Ti4PdAl5 (space group P4/mmm, tetragonal)
functional: DFT-r2SCAN
energy above hull: 16 meV/atom
cohesive energy: 4.62 eV/atom
states at Fermi level: 0.64 per eV per atom
unenhanced Sommerfeld coefficient: 15.1 mJ/(mol K²)
density: 4.57 g/cm³

Pt5Pd (space group P4/mmm, tetragonal)
functional: PBEsol+DMFT
electronic heat capacity coefficient γ: 25.890 mJ/(mol K²)

InTaNi2 (space group P4/mmm)
functional: PBEsol+DMFT
electronic heat capacity coefficient γ: 6.560 mJ/(mol K²)

cubic perovskite barium ruthenate (BaRuO3) (space group Pm-3m, cubic)
functional: PBEsol+DMFT
electronic heat capacity coefficient γ: 32.590 mJ/(mol K²)

CoNiP (space group P4/nmm, tetragonal)
functional: DFT-r2SCAN
energy above hull: 82 meV/atom
cohesive energy: 4.68 eV/atom
states at Fermi level: 0.14 per eV per atom
unenhanced Sommerfeld coefficient: 0.96 mJ/(mol K²)
density: 7.72 g/cm³

Co2Ga2Ge (space group P-3m1, trigonal), (0001) biaxial strain, ε = -2%
functional: PBEsol+DMFT
electronic heat capacity coefficient γ: 8.800 mJ/(mol K²)

Ti3C2N (space group Immm, orthorhombic)
functional: DFT-r2SCAN
energy above hull: 0.0 meV/atom
cohesive energy: 7.02 eV/atom
states at Fermi level: 0.25 per eV per atom
unenhanced Sommerfeld coefficient: 3.54 mJ/(mol K²)
density: 5.08 g/cm³

BaCu2CoSe4 (space group Ama2, orthorhombic)
functional: DFT-r2SCAN
vibrational entropy (50 K): 49.6 J/(mol K)
vibrational entropy (100 K): 128.8 J/(mol K)
vibrational entropy (200 K): 243.2 J/(mol K)
vibrational entropy (298 K): 317.6 J/(mol K)
vibrational entropy (600 K): 454.4 J/(mol K)
vibrational entropy (1000 K): 555.2 J/(mol K)

YPt2In (space group P21/m, monoclinic)
functional: DFT-r2SCAN
energy above hull: 38 meV/atom
cohesive energy: 5.51 eV/atom
states at Fermi level: 0.43 per eV per atom
unenhanced Sommerfeld coefficient: 4.00 mJ/(mol K²)
density: 12.21 g/cm³
formation energy with spin-orbit coupling: -0.998 eV/atom

RuIr5 (space group Cmmm, orthorhombic)
functional: PBEsol+DMFT
electronic heat capacity coefficient γ: 13.068 mJ/(mol K²)

hexagonal close-packed ruthenium
functional: r2SCAN with the coupling to phonons
Sommerfeld coefficient γ in r2SCAN, with any correction for spin-orbit coupling: 2.67 mJ/(mol K²)
measured: Sommerfeld coefficient = 2.95 mJ/(mol K²)

Sc4Sb3S (space group Cmmm, orthorhombic)
functional: DFT-r2SCAN
energy above hull: 57 meV/atom
cohesive energy: 4.65 eV/atom
states at Fermi level: 0.30 per eV per atom
unenhanced Sommerfeld coefficient: 5.60 mJ/(mol K²)
density: 5.09 g/cm³
formation energy with spin-orbit coupling: -1.315 eV/atom

K2ScRuO6 (space group Amm2, orthorhombic), keeping the K2TiRuO6 lattice
functional: PBEsol+DMFT
electronic heat capacity coefficient γ: 13.03 mJ/(mol K²)

Fe0.75P0.15C0.1 glass
functional: DFT-r2SCAN
remark: a learned potential made the glass
vibrational entropy at 300 K: 3.16 k_B per atom
zero-point energy: 45.7 meV/atom

MgMnVS4 (space group Imm2, orthorhombic)
functional: DFT-r2SCAN
energy above hull: 52 meV/atom
cohesive energy: 4.26 eV/atom
states at Fermi level: 0.37 per eV per atom
unenhanced Sommerfeld coefficient: 6.02 mJ/(mol K²)
density: 3.20 g/cm³

LiSr2ReO6 (space group I4/m, tetragonal)
functional: DFT-r2SCAN
vibrational entropy (50 K): 23 J/(mol K)
vibrational entropy (100 K): 70 J/(mol K)
vibrational entropy (200 K): 159 J/(mol K)
vibrational entropy (298 K): 230 J/(mol K)
vibrational entropy (600 K): 382 J/(mol K)
vibrational entropy (1000 K): 503 J/(mol K)

AlB2-type NbB2 (space group P6/mmm), +2.4% biaxial strain in the (10-10) plane
functional: PBEsol+DMFT
electronic heat capacity coefficient γ: 2.802 mJ/(mol K²)
measured: unstrained NbB2 (P6/mmm): Sommerfeld coefficient = 2.331 mJ/(mol K²)

RhPtSn2 (space group Pmc21, orthorhombic)
functional: DFT-r2SCAN
energy above hull: 19 meV/atom
cohesive energy: 4.96 eV/atom
states at Fermi level: 0.23 per eV per atom
unenhanced Sommerfeld coefficient: 2.20 mJ/(mol K²)
density: 11.58 g/cm³
formation energy with spin-orbit coupling: -0.523 eV/atom

Y2ScNiCu2Al3 (space group Amm2, orthorhombic)
functional: DFT-r2SCAN
energy above hull: 16 meV/atom
cohesive energy: 4.46 eV/atom
states at Fermi level: 0.76 per eV per atom
unenhanced Sommerfeld coefficient: 16.20 mJ/(mol K²)
density: 5.03 g/cm³

Nb8Al (space group Fmmm, orthorhombic)
functional: PBEsol+DMFT
electronic heat capacity coefficient γ: 24.831 mJ/(mol K²)

V5Ni (space group Cmmm, orthorhombic)
functional: PBEsol+DMFT
electronic heat capacity coefficient γ: 22.968 mJ/(mol K²)

Ta4Rh3Pd9 (space group P-6m2, hexagonal)
functional: DFT-r2SCAN
energy above hull: 18 meV/atom
cohesive energy: 5.82 eV/atom
states at Fermi level: 0.27 per eV per atom
unenhanced Sommerfeld coefficient: 10.2 mJ/(mol K²)
density: 13.73 g/cm³
formation energy with spin-orbit coupling: -0.507 eV/atom

Fe3AsN (space group I4/mcm, tetragonal)
functional: DFT-r2SCAN
energy above hull: 107 meV/atom
cohesive energy: 4.33 eV/atom
states at Fermi level: 0.48 per eV per atom
unenhanced Sommerfeld coefficient: 5.60 mJ/(mol K²)
density: 7.15 g/cm³

Ru2V2CN3 (space group Cmmm, orthorhombic)
functional: PBEsol+DMFT
electronic heat capacity coefficient γ: 11.072 mJ/(mol K²)

MnCo2Al3 (space group I4/mmm, tetragonal)
functional: PBEsol+DMFT
electronic heat capacity coefficient γ: 65.46 mJ/(mol K²)

CaRhGeSi2 (space group I4mm, tetragonal)
functional: DFT-r2SCAN
energy above hull: 73 meV/atom
cohesive energy: 4.77 eV/atom
states at Fermi level: 0.37 per eV per atom
unenhanced Sommerfeld coefficient: 4.40 mJ/(mol K²)
density: 5.07 g/cm³

Ce2Co3Ge5 (space group Ibam, orthorhombic)
functional: DFT-r2SCAN
energy above hull: 2 meV/atom
cohesive energy: 4.69 eV/atom
states at Fermi level: 0.67 per eV per atom
unenhanced Sommerfeld coefficient: 15.7 mJ/(mol K²)
density: 8.14 g/cm³

Y5Se2S5 (space group C2/m, monoclinic)
functional: DFT-r2SCAN
energy above hull: 24 meV/atom
cohesive energy: 5.68 eV/atom
states at Fermi level: 0.12 per eV per atom
unenhanced Sommerfeld coefficient: 3.5 mJ/(mol K²)
density: 4.43 g/cm³

Hf11Ga10 (space group I4/mmm, tetragonal)
functional: DFT-r2SCAN
energy above hull: 22 meV/atom
cohesive energy: 5.25 eV/atom
states at Fermi level: 0.46 per eV per atom
unenhanced Sommerfeld coefficient: 22.5 mJ/(mol K²)
density: 11.36 g/cm³
formation energy with spin-orbit coupling: -0.566 eV/atom

Zr3CoC (space group Cmcm, orthorhombic)
functional: DFT-r2SCAN
energy above hull: 70 meV/atom
cohesive energy: 6.38 eV/atom
states at Fermi level: 0.68 per eV per atom
unenhanced Sommerfeld coefficient: 8.05 mJ/(mol K²)
density: 6.84 g/cm³

V2NiSi (space group P4/mmm)
functional: DFT-r2SCAN
energy above hull: 51 meV/atom
cohesive energy: 5.13 eV/atom
states at Fermi level: 0.60 per eV per atom
unenhanced Sommerfeld coefficient: 5.64 mJ/(mol K²)
density: 6.43 g/cm³

KCuPuTeS2 (space group P21/m, monoclinic)
functional: r2SCAN+rVV10
energy above hull: 23 meV/atom
cohesive energy: 4.23 eV/atom
states at Fermi level: 0.40 per eV per atom
unenhanced Sommerfeld coefficient: 5.70 mJ/(mol K²)
density: 5.66 g/cm³
formation energy with spin-orbit coupling: -1.334 eV/atom